Calculated properties

* Ba2RuRhGe2 in No. 115, +1% uniaxial strain along [100]: PBEsol+DMFT electronic specific-heat coefficient γ 8.400 mJ/(mol K²)
* Hf2NbSe2Te4 in P3m1, +0.5% uniaxial strain along [11-20]: PBEsol+DMFT electronic specific-heat coefficient γ 11.034 mJ/(mol K²)
* MoAu4 in No. 12, on the lattice of CrAu4: PBEsol+DMFT electronic specific-heat coefficient γ 33.695 mJ/(mol K²)
* MgTiIrIn in F-43m: PBEsol softest optical mode frequency at q = 0 (negative if unstable) 142.2 cm^-1, directionally averaged linear coefficient of thermal expansion (CTE) at room temperature 10.94 ×10⁻⁶ K⁻¹, Grüneisen γ(300 K) 2.072, Cp at room temperature 94.00 J/(mol K), S(298.15 K) 128.60 J/(mol K), birefringence n∥ − n⊥ relative to the optic axis 0.000
* LiAlSi in F-43m: r²SCAN, quasi-harmonic to first order, at constant pressure, with the electrons' part, if any r2SCAN isobaric heat capacity at room temperature 63.9 J/(mol K)
* Mg2Ni3As in No. 194: r²SCAN energy above the convex hull 0.0 meV atom⁻¹, E_coh 3.76 eV per atom, DOS at EF 0.37 per eV per atom, γ_bare 5.28 mJ/(mol K²), ρ 6.20 g cm⁻³
* amorphous Y79Al21 oxynitride with 7% N: r²SCAN+rVV10 (remark: a learned potential made the glass) vibrational entropy at 300 K 2.42 k_B per atom, ZPE 65.1 meV atom⁻¹
* Ni2Pd3 in No. 164, double counting: fixed, bands: r2scan, kelvin: 600: r²SCAN+DMFT at 600 K with a fixed double counting spectral weight on magnetic ions normalised to the total at the poorer edge of the DMFT energy gap, assigned 0 if there is no gap or a broad band sets it 0.00 %, electronic heat capacity coefficient by DMFT 68.0 mJ/(mol K²)
* Ba2Nd7P6 in No. 166, element: Ba: a learned potential, harmonic, at constant volume, without any electrons' part, on a structure that the potential relaxed and DFT didn't lattice specific heat Cv at 298 K (harmonic phonons, ML potential) 352 J/(mol K)
* Zn4Ta2O9 in No. 165, element: Zn: r²SCAN, harmonic band-edge frequency ratio f_upper/f_lower of the first phononic bandgap calculated with r2SCAN (1 if no gap exists) 1, r2SCAN-calculated energy of zero-point motion 62.1 meV atom⁻¹, DFT (r2SCAN) vibrational entropy at T = 298 K 324 J/(mol K), zinc phonon band centre ωav (r2SCAN) 167 cm^-1, average force constant of the Zn atoms from the r2SCAN meta-GGA 133 N/m, RMS displacement of Zn along one axis at 0 K (r2SCAN) 0.0436 Å
* Nb4Ti3Mo2 in No. 164: PBEsol+DMFT electronic specific-heat coefficient γ 35.901 mJ/(mol K²)
* TiTaCu2Si4 in No. 99: r²SCAN energy above the convex hull 0.0 meV atom⁻¹, E_coh 5.30 eV per atom, DOS at EF 0.17 per eV per atom, γ_bare 3.12 mJ/(mol K²), ρ 7.08 g cm⁻³, E_form (SOC) -0.410 eV per atom
* C12H4CoS12 in No. 2: r²SCAN+rVV10 energy above the convex hull 285 meV atom⁻¹, E_coh 4.77 eV per atom, DOS at EF 0.07 per eV per atom, γ_bare 4.9 mJ/(mol K²), ρ 2.27 g cm⁻³
* Sc3Cu3Ga8 in Immm: r²SCAN energy above the convex hull 12 meV atom⁻¹, E_coh 3.77 eV per atom, DOS at EF 0.37 per eV per atom, γ_bare 12.0 mJ/(mol K²), ρ 6.56 g cm⁻³
* HfZr3Au2 in No. 99: r²SCAN energy above the convex hull 1 meV atom⁻¹, E_coh 5.50 eV per atom, DOS at EF 0.40 per eV per atom, γ_bare 5.70 mJ/(mol K²), ρ 11.18 g cm⁻³, E_form (SOC) -0.476 eV per atom
* Sr2Ti2As2OF2 in No. 139: PBEsol+DMFT electronic specific-heat coefficient γ 11.421 mJ/(mol K²)
* Ni2Sb in No. 129: r²SCAN energy above the convex hull 45 meV atom⁻¹, E_coh 4.07 eV per atom, DOS at EF 0.68 per eV per atom, γ_bare 4.83 mJ/(mol K²), ρ 9.26 g cm⁻³, E_form (SOC) -0.121 eV per atom
* Y2Ir4GaGe3 in P-4m2: r²SCAN energy above the convex hull 29 meV atom⁻¹, E_coh 5.97 eV per atom, DOS at EF 0.56 per eV per atom, γ_bare 13.2 mJ/(mol K²), ρ 11.57 g cm⁻³, E_form (SOC) -0.835 eV per atom
* BaCu3O4 in No. 65, +1.5% uniaxial strain along [001]: PBEsol+DMFT electronic specific-heat coefficient γ 24.424 mJ/(mol K²)
* Ca2P in No. 139: r²SCAN+rVV10 energy above the convex hull 71 meV atom⁻¹, E_coh 3.72 eV per atom, DOS at EF 0.25 per eV per atom, γ_bare 1.77 mJ/(mol K²), ρ 2.43 g cm⁻³
* SrYRu2Si2 in No. 99, on the lattice of LaYRu2Si2: PBEsol+DMFT electronic specific-heat coefficient γ 11.514 mJ/(mol K²)
* ScMgZnGa in F-43m: r²SCAN energy above the convex hull 82 meV atom⁻¹, E_coh 2.89 eV per atom, DOS at EF 0.26 per eV per atom, γ_bare 2.48 mJ/(mol K²), ρ 4.76 g cm⁻³
* MgAu2Al in No. 225: r²SCAN energy above the convex hull 47 meV atom⁻¹, E_coh 3.52 eV per atom, DOS at EF 0.25 per eV per atom, γ_bare 2.36 mJ/(mol K²), ρ 11.1 g cm⁻³, E_form (SOC) -0.500 eV per atom
* CaLaPtCu in No. 216: r²SCAN energy above the convex hull 92 meV atom⁻¹, E_coh 4.51 eV per atom, DOS at EF 0.64 per eV per atom, γ_bare 6.04 mJ/(mol K²), ρ 7.97 g cm⁻³, E_form (SOC) -0.592 eV per atom
* FeNi6Cu in No. 123: r²SCAN energy above the convex hull 24 meV atom⁻¹, E_coh 4.60 eV per atom, DOS at EF 0.74 per eV per atom, γ_bare 13.92 mJ/(mol K²), ρ 9.10 g cm⁻³
* MnNi3Zn2 in P4/mmm: r²SCAN energy above the convex hull 19 meV atom⁻¹, E_coh 3.61 eV per atom, DOS at EF 0.36 per eV per atom, γ_bare 5.10 mJ/(mol K²), ρ 8.46 g cm⁻³
* Sc3WO6 in No. 148: harmonic phonons (r²SCAN+U, with PBEsol+U's Born charges) r2SCAN+U top-to-bottom frequency ratio of the first phonon gap (1 if gapless) 1, r2SCAN+U ZPE 66.9 meV atom⁻¹, S_vib (298 K, r2SCAN+U) 176 J/(mol K), r2SCAN+U harmonic constant-volume heat capacity at 298 K 191 J/(mol K)
* LaPt2CuZn in No. 119: r²SCAN energy above the convex hull 56 meV atom⁻¹, E_coh 4.90 eV per atom, DOS at EF 0.43 per eV per atom, γ_bare 5.10 mJ/(mol K²), ρ 11.54 g cm⁻³, E_form (SOC) -0.743 eV per atom
* Ti4ZnInO2 in No. 187, -1.2% biaxial strain in the (10-10) plane: PBEsol+DMFT electronic specific-heat coefficient γ 20.016 mJ/(mol K²)
* Pt3Cu2Ga in No. 65: r²SCAN energy above the convex hull 12 meV atom⁻¹, E_coh 5.02 eV per atom, DOS at EF 0.31 per eV per atom, γ_bare 4.38 mJ/(mol K²), ρ 15.71 g cm⁻³, E_form (SOC) -0.382 eV per atom
* RhPt3Si4 in No. 6: r²SCAN energy above the convex hull 0.0 meV atom⁻¹, E_coh 5.92 eV per atom, DOS at EF 0.22 per eV per atom, γ_bare 4.16 mJ/(mol K²), ρ 11.31 g cm⁻³, E_form (SOC) -0.754 eV per atom
* LaNiSn2 in No. 63: r²SCAN Cv (T = 50 K) 42.4 J/(mol K), Cv (T = 100 K) 74.8 J/(mol K), Cv (T = 200 K) 92.0 J/(mol K), Cv (T = 298 K) 96.0 J/(mol K), Cv (T = 600 K) 98.8 J/(mol K), Cv (T = 1000 K) 99.6 J/(mol K)